DFT results

TiCsI2Cl [No. 63]
functional: r2SCAN+U+rVV10 shifted to the HSE06 gap
index of refraction along a at a wavelength of 589 nm: 1.98
refractive index n along [010] at λ = 589 nm: 1.94
RI at 589 nm (along c): 2.01

Ca2Pd3O8 [R-3m], at 600 K
functional: r2SCAN meta-GGA
cutoff frequency for 50% of the phonon heat transport in 100 nm grains: 101 1/cm
cutoff frequency for 90% of the phonon heat transport in 100 nm grains: 277 1/cm

C26H32N2 [No. 2]
functional: r2SCAN+rVV10
modulus of rigidity: 5.6 GPa
elastic modulus: 14.7 GPa
Poisson ratio: 0.31
density: 1.26 g/cm3
bulk modulus: 12.3 GPa
AU: 4.6

Am3Al4LaO12 [No. 5]
functional: r2SCAN meta-GGA
E_VBM − E_VBM(opposite spin): 0.02 eV
spin splitting between the conduction band edges: 0.27 eV

BiTi4N2S [P-6m2]
functional: r2SCAN meta-GGA
DOS(EF): 0.46 per eV per atom

zirconium disulphide (ZrS2) [No. 186], F atom occupying a S lattice site (F_S), Wyckoff position 2a (0, 0, 0.12)
functional: DD-RSH-CAM
E(0/+) - E_VBM: 1.96 eV
E_CBM - E(0/+): 0.02 eV

CdY6Si2S14 [No. 143]
functional: HSE06 hybrid DFT
theoretical min. direct gap: 3.03 eV
theoretical energy gap including spin-orbit interaction: 2.95 eV

rhombohedral scandium(III) fluoride [No. 167], neutral native F interstitial (F_i), 32-atom supercell
functional: r2SCAN-L
total spin moment ms of the cell: 1 Bohr magnetons
largest atomic spin magnetic moment: 0.446 Bohr magnetons